* manganese(III) oxide (Mn₂O₃) (I4/m): r²SCAN unit cell volume (Z = 8) 488.0 Å³, volume per atom 12.20 Å³
* NbNi₂Cu₃Al₂ (P3m1): PET-OMat-S (machine-learned potential) unit cell volume 108.4 Å³, number of formula units Z 1, volume per atom 13.55 Å³
* Ni₂WO₅ (P1̄): r2SCAN+U unit cell volume (Z = 2) 172.3 Å³
* TiCu₇Au₂ (C2/m): r²SCAN unit cell volume 264.8 Å³, number of atoms in the cell 20
* InGeF₅ (C2/m): r2SCAN+rVV10 unit cell volume (14 atoms) 211.5 Å³
* antiperovskite Sc3BIn (Pm-3m): PET-OMAD-S (machine-learned potential) unit cell volume (5 atoms) 99.62 Å³, volume per atom 19.92 Å³
* HfZr7Pt2Cu2 (Cm): r²SCAN unit cell volume (24 atoms) 471.2 Å³
* Nb₂OsB₂ (P4/mnc): r²SCAN unit cell volume (20 atoms) 239.0 Å³